DFT results

Task: estimate the r²SCAN+rVV10 result for non-crystalline Ba-doped HfO2 (19 cation % Ba) (remark: a learned potential made the glass).
Answer: density (d) 8.373 g/cc, Young's modulus 111.652 GPa, mean cation coordination number 6.521, average nearest-neighbor bond length 2.268 Å and formation energy per atom -3.664 eV atom⁻¹